Computed values

Mn3CrO8 (space group R-3m)
functional: r²SCAN with spin–orbit coupling
spin-only saturation magnetization μ₀M_s: 1.02 T

Y2ZrFe9 (space group R-3m)
functional: r²SCAN with spin–orbit coupling
spin-only saturation magnetization μ₀M_s: 1.21 T

TiVWMn (space group F-43m)
functional: r²SCAN with spin–orbit coupling
spin-only saturation magnetization μ₀M_s: 0.37 T

Ni6CuAl (space group P4/mmm)
functional: r²SCAN with spin–orbit coupling
spin-only saturation magnetization μ₀M_s: 0.39 T